LiGaSeS in Cc
functional: r2SCAN
average electron effective mass: 0.35 m0